DFT results

[DFT-r2SCAN] CdSnO3 (cadmium tin oxide) (#11), -2.25% uniaxial strain along [010]: atomic volume = 14.8 Å3/atom